Ba2SrMgSe2S2 [Pm, no. 6], 1/1 SL by GLLB-SC → hole mass (harmonic mean over directions) 0.633 m_e
PdSe [P42/m] by r2SCAN (remark: may be too low, without LO-TO splitting) → highest phonon frequency 260 cm-1
cubic hafnium pyrovanadate [Pa-3, no. 205], electron trapped by its own lattice distortion by r2SCAN → trapping energy 0.27 eV, level below conduction band 0.93 eV, distortion energy 0.66 eV
indium monoxide [I4/mmm, no. 139], absolute temperature 600 K by r2SCAN → frequency below which heat is carried in 100 nm grains (50%) 68 cm-1, frequency below which heat is carried in 100 nm grains (90%) 357 cm-1
ZrNbAg2Ge4 [P4mm, no. 99] by r2SCAN → states at the Fermi level per eV per atom of its element (Zr 4d) 0.41, states at the Fermi level per eV per atom of its element (Nb 4d) 0.46, states at the Fermi level per eV per atom of its element (Ag 4d) 0.035, states at the Fermi level per eV per atom of its element (Ge 4s) 0.024, states at the Fermi level per eV per atom of its element (Ge 4p) 0.19
Ca2HfVO6 [C2/m, no. 12] by r²SCAN+U → mean electron mass 1.30 m_e
SnSi3C2Ge2 [P3m1, no. 156], Bi replacing Si (next to 3 C and 1 Ge), on 1 of 12 sublattice sites by PBEsol+D3 → density of states within about 0.4 eV of the Fermi level 0.119 states/eV per atom
BrF4·2HF [Pc, no. 7] by r²SCAN+rVV10 → mean electron mass 20.00 m_e